DFT results

NbSi<sub>2</sub>C<sub>3</sub> (P3m1) was studied in PET-OMat-S (machine-learned potential), where its polycrystalline shear modulus in the Voigt-Reuss-Hill approximation equals 103.6 GPa, its Young's modulus (Voigt–Reuss–Hill average) equals 263.6 GPa, its stiffness matrix element C11 equals 372.3 GPa, its stiffness matrix element C12 equals 101.3 GPa, its stiffness matrix element C13 equals 92.37 GPa and its stiffness matrix element C33 equals 417.1 GPa. Within DFT (r2SCAN), CrMnRu (Imma) is found to have a density of 9.43 g/cm^3. Mg on Hf's site next to N on O's site in monoclinic HfO2 (P21/c) was studied in DFT (r2SCAN) (remark: the host may rearrange around Mg_Hf–N_O(+5); Mg_Hf–N_O(+5) may not be converged; Mg_Hf–N_O(+3) has rearranged away from the named sites), where its (+3/+5) transition level above the valence band equals -0.56 eV. Within DFT (r2SCAN), Y<sub>3</sub>Co<sub>4</sub>Ga<sub>4</sub> (I-43m) is found to have a mean atomic volume of 17.5 A^3/atom.